crystal; space group; theory; remark; result
Ba3P; C2/m; r2SCAN+rVV10; -; unit cell volume (Z = 4) 848.8 Å³
Cd5HgO6; C2/m, No. 12; rev-vdW-DF2; -; "cell volume V 325.7 Å³; number of atoms in the cell 24; volume per atom 13.57 Å³"
CaHg2Sb2; I4/mmm, No. 139; DFT-LDA; doubtful: it relaxed to a cell whose proportions differ from the given one's by over 8%; "cell volume V 265.1 Å³; number of formula units Z 2"
CaTi2O5; C2, No. 5; rigid-ion Morse (force field); -; "unit cell volume 593.9 Å³; number of formula units Z 6"
Cs2PdSe4; Cmcm, No. 63; r2SCAN+rVV10; -; "conventional cell volume 881.2 Å³; number of formula units Z 4"
Ga5N4P; I-4m2, No. 119; MACE-MPA-0 (machine-learned potential); -; "cell volume 264.8 Å³; number of formula units Z 2"
Mg2Si; Fm-3m; r2SCAN-L; -; "cell volume V 248.6 Å³; number of atoms in the cell 12"
Ru2Ir; P-3m1, No. 164; DFT (PBE); -; volume of the conventional unit cell (Z = 1) 42.20 Å³
LiMgPdAu; F-43m, No. 216; DFT (PBEsol); -; "unit cell volume 251.2 Å³; number of formula units Z 4; volume per atom 15.70 Å³"
CaPaSb2; P4/mmm, No. 123; r2SCAN meta-GGA; -; "cell volume 124.3 Å³; number of formula units Z 1"
Cd4SSeTe2; Fmm2; PET-OMat-S (machine-learned potential); -; "volume of the conventional unit cell 1024 Å³; number of atoms in the cell 32"
PaNi; Cmcm; r2SCAN meta-GGA; -; unit cell volume (8 atoms) 146.1 Å³
ordered Cs0.5K0.5CuI2; I222, No. 23; r2SCAN+rVV10; -; "volume of the conventional unit cell 640.5 Å³; number of atoms in the cell 16; volume per atom 40.03 Å³"
SnReS4; P3m1, No. 156; rev-vdW-DF2; -; "cell volume V 123.2 Å³; number of atoms in the cell 6"
ordered Cs0.5K0.5TiO6I; C2, No. 5; HSE06 hybrid DFT; -; "cell volume V 597.1 Å³; number of atoms in the cell 36; volume per atom 16.59 Å³"
SnHgSeTe; Pmm2, No. 25; SCAN; -; "unit cell volume 114.0 Å³; number of atoms in the cell 4"
MgBi2; P6/mmm; r2SCAN meta-GGA; -; "unit-cell volume 89.82 Å³; number of formula units Z 1; volume per atom 29.94 Å³"
Pt3Au8; C2/m, No. 12; DFT (PBEsol); -; cell volume (22 atoms) 360.5 Å³
Ta2W4Mo3; P4/nmm, No. 129; r2SCAN meta-GGA; -; volume of the unit cell (Z = 2) 290.9 Å³
WPd4Pt4; I4/mmm, No. 139; r2SCAN meta-GGA; -; "volume of the unit cell 271.6 Å³; number of formula units Z 2"
NiPtBi3; P21/m, No. 11; PET-OMAD-S (machine-learned potential); -; unit cell volume (10 atoms) 229.4 Å³
K2Mg2SbBi; I-4m2, No. 119; MACE-MPA-0 (machine-learned potential); -; volume of the conventional unit cell (Z = 8) 1616 Å³
ScCo3Ge3; Pnma, No. 62; r2SCAN meta-GGA; -; cell volume (28 atoms) 388.1 Å³
TiWRuNi; P4mm, No. 99; DFT (PBE); -; cell volume (4 atoms) 57.33 Å³
VNbC2; Pmm2, No. 25; optB86b-vdW; -; "unit-cell volume 41.95 Å³; number of atoms in the cell 4; volume per atom 10.49 Å³"
BiMg24Al15N32; P1; r2SCANh; -; "unit cell volume 791.3 Å³; number of atoms in the cell 72"
NbAlN; P4/nmm, No. 129; DFT (PBEsol); -; "conventional cell volume 74.52 Å³; number of formula units Z 2"
Tl2Cr2GeSe6; C2/m, No. 12; r2SCAN+rVV10; -; volume of the conventional unit cell (Z = 2) 544.3 Å³
Sr2MnV2O9; P21, No. 4; PBE+U; -; unit cell volume (28 atoms) 401.2 Å³
chalcopyrite AgInTe2; -; r2SCAN+rVV10; -; "unit cell volume (16 atoms) 535.0 Å³; volume per atom 33.44 Å³"
cubic Rb2S; -; MS2; -; volume of the conventional unit cell (12 atoms) 458.9 Å³
SrMgAg2Si2; P-3m1, No. 164; HSE06 hybrid DFT; -; "conventional cell volume 125.1 Å³; number of formula units Z 1"